Simulation summary

low quartz (SiO2), C(O)-P(Si) pair
functional: HSE06
remark: the host may rearrange around C_O–P_Si(+3); C_O–P_Si(+3) may not be converged
transition level ε(+3/+1) measured from the VBM: 0.96 eV